vdW-DF-cx gives C₆H₂₂Br₄N₂Sn (space group P-1) (at a pressure of 3 GPa) a conduction-band effective mass of 1.18 m0.